DFT results

| crystal | space group | case | method | remark | result |
|---|---|---|---|---|---|
| monoclinic TlAg₂CrF₈ | No. 10 | - | r2SCAN+U | - | hole mass (along [101]) 5.1 m_e; hole mass (along b) 11 m_e |
| SrYAgTe3 | Cmcm | (001) surface, ending in half a plane of SrAgTe over Te, from the bulk band edges | r2SCAN+rVV10 | - | surface ionization energy 4.87 eV |
| Fe3Ni13 | Amm2 | - | DFT-r2SCAN | - | volume 10.8 Å³ per atom |
| orthorhombic Pd₂PtAg | No. 65 | - | PBEsol + SOC | - | resistivity at 300 K 9.6 μΩ cm |
| cubic V₃NiN | No. 221 | lattice parameters set to V₃PtN values | DFT-HSE06 | doubtful: the cells may be in different spin or electronic states, so their differences needn't come from the stated change | density of states within about 0.2 eV of the Fermi level 0.302 states/eV per atom |
| orthorhombic V₅WMo₆ | No. 71 | - | DFT-r2SCAN | - | width of hyperbolic range 0.00 eV; mean interband ε2 from 800 to 2500 nm 35 |
| monoclinic LaO₂ | No. 12 | - | DD-r2SCANH | - | calculated smallest direct gap 6.395 eV |
| Cs2KAs | P63/mmc | - | r2SCAN+rVV10 | - | energy above hull 0.0 meV/atom; cohesive energy 1.86 eV/atom; density 3.68 g/cm³ |
| tetragonal SrZnPF | No. 129 | phosphorus on the fluorine site, growth conditions giving the lowest defect formation energy | r2SCAN with HSE06 band edges | - | formation energy with Fermi level in mid gap 3.17 eV |
| trigonal Ga₄V₂O₉ | No. 165 | - | r2SCAN+U shifted to the HSE06 gap | - | refractive index at 589 nm (across c) 2.06; refractive index at 589 nm (along c) 2.01 |
| Ti2MoNi9 | P4/mmm | - | DFT-r2SCAN | - | reflectance (450 nm) 68 %; reflectance (550 nm) 66 %; reflectance (633 nm) 65 %; reflectance (650 nm) 65 % |
| monoclinic RbPbCuCl₄ | No. 11 | - | r2SCAN+rVV10 | - | field gradient Vzz (Cu) 3.04 ×10²¹ V/m²; field gradient's asymmetry (Cu) 0.99; quadrupole coupling size (Cu) 16.2 MHz; highest NQR line (Cu) 9.31 MHz |